First-principles data

At the HSE level, the W–vacancy complex (W$_\text{Hf}$–V$_\text{O}$) in monoclinic HfO$_{2}$ in P2$_{1}$/c, monoclinic (remark: another spin is within 0.1 eV) shows a net spin magnetic moment m$_{s}$ at defect charge +2 of 2 μ_B and a net spin magnetic moment m$_{s}$ at defect charge -2 of 2 μ_B.

At the r²SCAN level, strontium zirconium selenide (SrZrSe$_{3}$) in Pnma, orthorhombic (+1% uniaxial deformation along [001]) shows a calculated energy band gap of 0.47 eV.

At the PET-OMAD-S (machine-learned potential) level, cobalt nitride (Co$_{2}$N) in Pnnm, orthorhombic shows a lowest Γ-point phonon frequency excluding acoustic modes (imaginary reported as negative) of 118.5 cm⁻¹.

According to HSEsol, a (11-20) slab of Au-Ag-In compound Au$_{3}$Ag$_{2}$In$_{4}$ in P3m1, trigonal (film thickness 9.0 Å) has a calculated energy band gap of 0.00 eV.

According to r2SCAN shifted to the HSE06 gap, LaMg2CrH8 in P-3m1 has a refractive index n (λ → ∞) of 2.47, an ε$_{inf}$ of 6.12, a 589 nm refractive index of 2.85, a long-wavelength birefringence of 0.271, an optical birefringence at 589 nm of 0.141 and a direct absorption edge (α = 1 μm⁻¹) of 1.97 eV.

At the r2SCAN+SOC level, the Ca-Pt-Ag compound Ca$_{6}$PtAg in Amm2, orthorhombic (+0.75% uniaxial deformation along [010]) shows a N(E) within ~0.2 eV of E$_{F}$ of 0.703 states/eV per atom, an E$_{strained}$ − E$_{unstrained}$ of 0.109 meV/atom and an applied uniaxial stress (σ > 0 for tension) of 0.202 GPa.

At the r²SCAN level, KBaIr in P4/nmm shows a formation energy from the elements of 0.36 eV/atom.

According to r2SCAN+rVV10 with HSE06 band edges, an In$_{2}$Ge$_{2}$O$_{7}$ (110)/LaNbO$_{4}$ (22-1) stack has a valence band step from LaNbO$_{4}$ to In$_{2}$Ge$_{2}$O$_{7}$ of -0.961 eV and a conduction band step from LaNbO$_{4}$ to In$_{2}$Ge$_{2}$O$_{7}$ of -2.34 eV.